DFT results

BiAlO3 (space group R-3c); r2SCAN meta-GGA; rate of change of the band gap with pressure 7.4 meV/GPa; computed volumetric deformation potential of the energy gap -1.47 eV; computed derivative of the smallest direct gap with respect to ln V -0.42 eV; bulk modulus B 198 GPa
Rb2NaHoF6 (space group I4/m); r2SCAN meta-GGA (remark: 4f levels left out); rate of change of the band gap with pressure 125 meV/GPa; computed volumetric deformation potential of the energy gap -5.16 eV; computed derivative of the smallest direct gap with respect to ln V -5.26 eV; bulk modulus B 41.3 GPa
WPO5 (space group P212121); r²SCAN+U; rate of change of the band gap with pressure 62.3 meV/GPa; computed volumetric deformation potential of the energy gap -3.46 eV; computed derivative of the smallest direct gap with respect to ln V -3.30 eV; slope of ln(magnetic moment) vs. ln(volume) 0.33; bulk modulus B 55.6 GPa
In3Ga2F9 (space group R-3c); r2SCAN meta-GGA; rate of change of the band gap with pressure -82.0 meV/GPa; computed volumetric deformation potential of the energy gap 1.14 eV; computed derivative of the smallest direct gap with respect to ln V 1.48 eV; bulk modulus B 13.9 GPa
scheelite-type lithium scandium tetrafluoride; r2SCAN meta-GGA; rate of change of the band gap with pressure 35.9 meV/GPa; computed volumetric deformation potential of the energy gap -3.61 eV; computed derivative of the smallest direct gap with respect to ln V -3.24 eV; bulk modulus B 100 GPa
K2Cd2O3 (space group P21/c); r2SCAN meta-GGA; rate of change of the band gap with pressure 19.9 meV/GPa; computed volumetric deformation potential of the energy gap -1.08 eV; computed derivative of the smallest direct gap with respect to ln V -1.08 eV; bulk modulus B 54.0 GPa
Ba6P2NF3 (space group C2/m); r²SCAN+rVV10; rate of change of the band gap with pressure -95.9 meV/GPa; computed volumetric deformation potential of the energy gap 1.68 eV; computed derivative of the smallest direct gap with respect to ln V 1.68 eV; bulk modulus B 17.5 GPa
SrPb2Br6·5H2O (space group C2/c); r2SCAN meta-GGA; rate of change of the band gap with pressure 38.4 meV/GPa; computed volumetric deformation potential of the energy gap -0.84 eV; computed derivative of the smallest direct gap with respect to ln V -1.67 eV; bulk modulus B 21.8 GPa